First-principles data

r²SCAN run on ScZr4Zn5 (P4/mmm, tetragonal) finished: average partial charge on scandium by Bader partitioning = 1.43 e, average partial charge on zirconium by Bader partitioning = 1.09 e, average partial charge on zinc by Bader partitioning = -1.16 e
r²SCAN run on Ag2InGa2 (C2/m, monoclinic) finished: reflectivity at 450 nm = 78 %, reflectivity at 550 nm = 74 %, reflectivity at 633 nm = 73 %, reflectivity at 650 nm = 72 %